Crystal, Symmetry, Case, Method, Remark, Result
Hf₂NiSi, No. 38, -, r²SCAN, -, net spin moment 0.00 μB per atom
TiWN, P3m1, -, LDA, -, density of states within about 0.2 eV of the Fermi energy 0.401 states/eV per atom; average Fermi velocity 5.432 10⁵ m/s; polarization-averaged intraband plasma energy 5.423 eV; ab-plane unscreened plasma frequency 5.286 eV; intraband plasma frequency ωp (E ∥ c) 5.688 eV; direction-averaged resistivity scaling figure of merit (ρ0λ) 10.11 10⁻¹⁶ Ω m²
Ti₄WSi₃, No. 140, -, r²SCAN, -, compression modulus 171 GPa
MgGaI₃, No. 148, -, optB86b-vdW, -, net spin moment 0.00 μB per atom
ScAl₃N₄, No. 221, under 8 GPa pressure, r²SCAN, -, lowest Γ-point phonon frequency excluding acoustic modes (imaginary reported as negative) 270.0 cm^-1; average ε∞ 5.894; polarization-averaged long-wavelength refractive index 2.428; ne − no 0.000
B2 TiOs, No. 221, -, PET-OMAD-S (machine-learned potential), -, compression modulus 234 GPa
NaLiGaH₂, No. 107, "(110)-oriented surface, film thickness 8.5 Å", GGA-PBE, -, specific surface energy 0.20 J m-2
TiICl₂, No. 12, -, r2SCAN+U, the magnetic order is undecided, net spin moment 0.25 μB per atom
RbNaO, No. 189, -, r2SCAN+rVV10, -, volume per atom 17.7 Å3/atom
Cr₃Hf₂ZrN₆, No. 38, -, PET-OMat-S (machine-learned potential), -, arithmetic mean of the Voigt and Reuss shear moduli 112.6 GPa; Young's modulus (Voigt–Reuss–Hill average) 287.9 GPa; Poisson's ratio (Hill) 0.279; aggregate compressional wave velocity VP 6.392 km/s; vt (polycrystal) 3.541 km/s; elastic-constant Debye temperature TD 534.5 K
AgPTe₂, No. 166, -, r²SCAN, -, hyperbolic bandwidth 0.00 eV; metric chroma (C*) 2; CIELAB lightness 91; redness (a*) -1; CIE b* -2; smallest principal plasma frequency ħω_p 3.99 eV
TaNbC₂, No. 166, -, GGA-PBEsol, -, density of states within about 0.2 eV of the Fermi energy 0.336 states/eV per atom; average Fermi velocity 7.686 10⁵ m/s; arithmetic mean of the Voigt and Reuss shear moduli 226.2 GPa; Young's modulus (Voigt–Reuss–Hill average) 553.1 GPa; second-order elastic constant C11 620.8 GPa; second-order elastic constant C12 166.3 GPa